Q: What does HSE give for K₂HgBr₄ in Pbam, No. 55?
A: The computed minimum direct band gap is 3.17 eV, the computed Eg (with SOC) is 2.87 eV and the computed minimum vertical band gap in the presence of SOC is 3.10 eV.